formula, symmetry, case, method, remark, result
cubic LaAlO3(110) on orthorhombic LaGaO3(001), -, -, r²SCAN+rVV10, -, work of separation 3.51 J m⁻²; shortest distance across the interface 1.90 Å; interface dipole -0.03 eV
Ag5Ga2Al4, C2/m, -, r2SCAN, -, imaginary part of the interband dielectric function at 0.5 eV 111; imaginary part of the interband dielectric function at 0.75 eV 78; imaginary part of the interband dielectric function at 1 eV 63; imaginary part of the interband dielectric function at 1.25 eV 53; imaginary part of the interband dielectric function at 1.5 eV 45; imaginary part of the interband dielectric function at 2 eV 25
Mg3Pt2In, Cmmm, -, r2SCAN, -, optical absorption per unit volume of a small spherical particle in water between 400 and 700 nm 21 μm²/μm³; optical absorption per unit volume of a small spherical particle in water between 700 and 1350 nm 3.4 μm²/μm³
Ba3Y4O9, R32, n-type conduction, HSE06 + spin-orbit coupling, -, maximum PF/τ at 300 K 6.6 ×10¹⁰ W/(m K² s); maximum PF/τ at 600 K 11 ×10¹⁰ W/(m K² s); maximum PF/τ at 900 K 13 ×10¹⁰ W/(m K² s)
HgCd2S3, Imm2, -, "full matrix elements in PBEsol, on HSE06's bands", -, electron mobility calculated with full electron–phonon matrix elements 620 cm²/(V s)
Zr4RhCu, Cmmm, -, r2SCAN, -, spectral reflectance at 589 nm 62.98 %; real part of the complex refractive index at 589 nm 3.140; k (589 nm) 4.097; real part of the complex refractive index at 193 nm 1.091; k (193 nm) 2.164
Zn2P2O7, P-1, -, r2SCAN, -, minimum P–O interatomic distance 1.51 Å; minimum Zn–O interatomic distance 1.93 Å
CdCo(AsO4)(OH), Pnma, -, r²SCAN+U, -, average Bader volume per Cd atom 15.1 Å^3; average Bader volume per Co atom 8.9 Å^3; average Bader volume per H atom 1.4 Å^3; average Bader volume per As atom 7.8 Å^3; average Bader volume per O atom 13.5 Å^3
cobaltarthurite (CoFe2(AsO4)2(OH)2·4H2O), -, -, r²SCAN+U, -, density of states effective mass for electrons 26 m₀; effective density of states in the conduction band at 300 K 3.4e+21 cm^-3; CB1–CB2 separation within the CBM spin channel 0.00 eV; exchange splitting between the conduction band minima of the two spin channels 0.01 eV; hole density-of-states effective mass 19 m₀; effective valence band density of states (300 K) 2e+21 cm^-3
Cd2OS, I-42d, -, r2SCAN, -, "K/G 4.93; longitudinal sound velocity vL 4.30 km s⁻¹; vt 1.72 km s⁻¹; average sound velocity 1.94 km s⁻¹; Debye temperature 212 K; κph,min 0.58 W m⁻¹ K⁻¹"
Pd4InGe, Pnma, -, r2SCAN, -, EFG tensor eigenvalue Vzz for In 10.3 ×10²¹ V/m²; In-site field-gradient asymmetry parameter 0.57; absolute value of the nuclear quadrupole coupling constant of indium 192 MHz; maximum indium nuclear quadrupole resonance (NQR) frequency 31.1 MHz; EFG tensor eigenvalue Vzz for Ge -3.05 ×10²¹ V/m²; Ge-site field-gradient asymmetry parameter 0.10
K2NaSbF6, P21/c, -, r2SCAN, -, calculated Eg^dir 4.63 eV; calculated band gap including spin-orbit coupling 4.44 eV
MgIn2TiO6, R3, -, r2SCAN, -, largest linear electro-optic coefficient 6.06 pm/V; maximum n³r 54.0 pm/V; maximum n³r/ε with ε along the applied field 3.03 pm/V
NaLiOsCl6, P-31c, -, r2SCAN, -, electron mass m* in the basal (ab) plane 20 m₀; c-axis electron effective mass 14 m₀
SrSc2O2, I4/mmm, -, r2SCAN, -, largest site-resolved magnetic moment 0.09 μ_B; saturation magnetization 0.00 T; magnitude of the spin polarisation P at the Fermi energy 0.00 %
Li2CrS3, C2/c, -, r2SCAN, -, saturation magnetization 0.25 T; spin polarisation P(EF) 80 %
NaTaS3, C2/c, -, r²SCAN shifted to the HSE06 gap, -, calculated energy difference ΔE (absorption onset minus band gap) 0.01 eV; energy at which direct absorption first reaches 10 per micrometre 2.31 eV; α_dir(589 nm) 0.00 per μm; ideal PCE at 0.5 μm absorber thickness (direct transitions only) 17.4 %
ZrTiS4, P-1, -, PBEsol, -, formation energy -1.4 eV/atom
Na2NpF8, I4/mmm, -, r2SCAN, -, electron mass m* in the basal (ab) plane 50 m₀; c-axis electron effective mass 22 m₀
Co5(TeO3)4Br2, C2/c, -, r²SCAN+U+rVV10, -, effective mass of electrons along the crystallographic b axis 5.5 m₀; me* (7° from c*) 17 m₀
PbI2/Sb2Te2Se bilayer, -, -, HSE06 with r²SCAN's spin-orbit shift, -, calculated band gap Eg of Sb2Te2Se 0.762 eV; calculated band gap Eg of PbI2 2.54 eV
stillwellite-type PrGeBO5, P31, -, r2SCAN, -, boron 2p occupation number per atom 1.0; band center ε_2p − E_VBM of occupied B states -5.58 eV; oxygen 2p occupation number per atom 4.9; band center ε_2p − E_VBM of occupied O states -2.62 eV
GaNbF6, R-3, hole transport, r²SCAN + spin-orbit coupling, -, "Seebeck coefficient (1e+18 cm⁻³ doping, 600 K) 756 μV/K; Seebeck coefficient (1e+19 cm⁻³ doping, 600 K) 557 μV/K; Seebeck coefficient (1e+20 cm⁻³ doping, 600 K) 360 μV/K; Seebeck coefficient (1e+21 cm⁻³ doping, 600 K) 171 μV/K"
LiBePO4, I-4, -, HSE06, -, calculated energy band gap 8.6 eV
Mn3Pt12Ga, P4/mmm, -, r²SCAN+rVV10, -, largest on-site spin moment 4.133 μ_B
Zr2Cu4GaAl, P-3m1, -, r2SCAN, -, Zr 4d contribution to N(EF) in states per eV per Zr atom 0.80; Cu 3d contribution to N(EF) in states per eV per Cu atom 0.11; Ga 4s contribution to N(EF) in states per eV per Ga atom 0.014; Ga 4p contribution to N(EF) in states per eV per Ga atom 0.34; Al 3p contribution to N(EF) in states per eV per Al atom 0.39
BaAgPS4, I-4, -, r²SCAN+rVV10, -, formation energy relative to the convex hull 140 meV per atom; atomisation energy per atom 3.93 eV/atom; D_calc 3.42 g/cc
MgHg2S3, Cmc21, hole transport, HSE06 + spin-orbit coupling, -, "Seebeck coefficient (1e+18 cm⁻³ doping, 900 K) 738 μV/K; Seebeck coefficient (1e+19 cm⁻³ doping, 900 K) 540 μV/K; Seebeck coefficient (1e+20 cm⁻³ doping, 900 K) 344 μV/K; Seebeck coefficient (1e+21 cm⁻³ doping, 900 K) 162 μV/K"
GeSi5, I-4m2, -, r2SCAN, -, mean atomic volume 20 Å^3/atom
NaCd4P3, R-3m, hole transport, r²SCAN + spin-orbit coupling, "The undoped crystal's own electrons and holes change the coefficient by 10 μV/K or more up to 10¹⁸ per cm³ at 600 K and up to 10¹⁹ at 900 K, and the second set's often at heavier doping and lower temperature too. Those values, of which some even have their sign reversed, hang on the gap, and on giving electrons and holes the same relaxation time. r2SCAN usually makes a gap too narrow. HSE06 gives these bands a gap of 0.65 eV", "Seebeck coefficient (1e+18 cm⁻³ doping, 300 K) 486 μV/K; Seebeck coefficient (1e+19 cm⁻³ doping, 300 K) 294 μV/K; Seebeck coefficient (1e+20 cm⁻³ doping, 300 K) 123 μV/K; Seebeck coefficient (1e+21 cm⁻³ doping, 300 K) 38 μV/K"
CrNi2, I4/mmm, "(001) surface, 5.3 Å film", r2SCAN, -, surface energy γ 2.5 J m⁻²
SbPS4, P-1, H at an interstitial site, HSE06, -, (+1/−1) transition level above the valence band 1.67 eV; (+1/−1) transition level below the conduction band 1.08 eV